Mg2WPd9(001) slab (P4/mmm) / the study of adsorption in HSE06+D4 (starting from r²SCAN's structures) / ΔE_ads of C (HSE06-D4): 2.38 eV / adsorption energy E_ads of CH3 calculated using HSE06 with the D4 dispersion correction: 0.78 eV / HSE06+D4 adsorption energy difference ΔE_C* − ΔE_CH3*: 1.60 eV